First-principles data

Compound, Space group, Method, N(EF) [per eV per atom]
Sr2ZnIn, Fm-3m, r2SCAN, 0.75
Mg8NiGa2, C2/m, r2SCAN, 0.32
Y4Ni4Al, C2/m, r2SCAN, 0.79
Sr2AgIn3, Cm, r2SCAN, 0.50
Nb2RuAl3, P63/mmc, r2SCAN, 0.64
Pt3In2Sn, Cmcm, r2SCAN, 0.34
HfNi5P, P4/mmm, r2SCAN, 0.53
FeTi3S6, R-3, r2SCAN, 0.35
MgRu5Ga6, Immm, r2SCAN, 0.21
Pt2CuSn4, R-3m, r2SCAN, 0.34
La2ScPt4Sn3, P-4m2, r2SCAN, 0.76
Nb2Zn2Al, Cmmm, r2SCAN, 0.48
Sr2AlIrO6, Fm-3m, r2SCAN, 0.28
Hf3Rh4As4, Pm, r2SCAN, 0.68
CsCl-type LuZn, -, r2SCAN, 0.63
MgTaIr2, Pmmm, r2SCAN, 0.46